DFT results

Q: What does TASK give for the magnesium nickel oxide Mg2NiO3 (P-3m1)?
A: The net moment is 0.33 μB/atom.

Q: What does r2SCAN+rVV10 give for P2S6Zr (R3)?
A: The nearest neighbours (P–S) is 2.03 Å and the nearest neighbours (Zr–S) is 2.58 Å.